First-principles data

crystal; space group; functional; result
MnCoAl₄; P4/mmm; MACE-MPA-0 (machine-learned potential); "volume of the conventional unit cell (6 atoms) 76.47 Å³; volume per atom 12.74 Å³"
CuAuClI; Pmm2; PET-OMat-S (machine-learned potential); "volume of the conventional unit cell (4 atoms) 109.8 Å³; volume per atom 27.44 Å³"
GdYTe2; P-6m2; PBEsol; volume of the conventional unit cell (Z = 1) 115.0 Å³
Ge₄Si₃C₃; R3m; PBEsol; "volume of the conventional unit cell (hexagonal axes) 474.3 Å³; number of formula units Z 3; volume per atom 15.81 Å³"
HfCrAg; P4/nmm; PBEsol; "volume of the conventional unit cell 96.94 Å³; number of atoms in the cell 6; volume per atom 16.16 Å³"
Ga₇AlN₈; Cm; r2SCAN; "volume of the conventional unit cell 361.7 Å³; number of formula units Z 2"
AgZnAlSe₃; Cm; LDA; "volume of the conventional unit cell 275.7 Å³; number of formula units Z 2"
PbZrO₄; P2/c; HSEsol; "volume of the conventional unit cell 152.3 Å³; number of atoms in the cell 12"
W; Pm3̄n; EAM (force field); volume of the conventional unit cell (8 atoms) 132.7 Å³
GaCrWO6; P42nm; r2SCAN+U; "volume of the conventional unit cell 186.8 Å³; number of formula units Z 2"
LiF₂H; R3̄m; PET-OMAD-S (machine-learned potential); volume of the conventional unit cell (hexagonal axes, 12 atoms) 101.7 Å³
Mg₂CoTa₂O₈; C2/c; r2SCAN+U; "volume of the conventional unit cell (Z = 4) 577.2 Å³; volume per atom 11.10 Å³"
La2Rh4Ga3Sn; P-4m2; r2SCAN; volume of the conventional unit cell (10 atoms) 195.5 Å³
Na₂Ti₃O₇; P2₁/m; LAK; "volume of the conventional unit cell (24 atoms) 293.3 Å³; volume per atom 12.22 Å³"
PbCdTe2O6; Pm; PBEsol; "volume of the conventional unit cell 160.7 Å³; number of atoms in the cell 10; volume per atom 16.07 Å³"
PdBr2; R-3m; LDA; volume of the conventional unit cell (hexagonal axes, 9 atoms) 198.5 Å³
Zn2MnWS6; P3; r2SCAN+rVV10; "volume of the conventional unit cell 790.8 Å³; number of formula units Z 4"
Zn₄TeSe₃; R3m; r2SCAN+rVV10; "volume of the conventional unit cell (hexagonal axes) 571.4 Å³; number of formula units Z 3"
ordered Mg₀.₅Cd₀.₅MoO₄; P2; PBEsol; "volume of the conventional unit cell 139.9 Å³; number of atoms in the cell 12; volume per atom 11.66 Å³"
ZrRh2; Fd-3m; vdW-DF-cx; "volume of the conventional unit cell (Z = 8) 389.4 Å³; volume per atom 16.22 Å³"
KBiO₃; R3̄c; SevenNet-l3i5 (machine-learned potential); volume of the conventional unit cell (hexagonal axes, Z = 6) 465.1 Å³
Nb₃Si; I4̄; PBE; volume of the conventional unit cell (32 atoms) 547.0 Å³
BaSe₂; C2/c; r2SCAN+rVV10; volume of the conventional unit cell (48 atoms) 1589 Å³
HfSi₂O₆; C222; LDA; "volume of the conventional unit cell 301.8 Å³; number of atoms in the cell 18"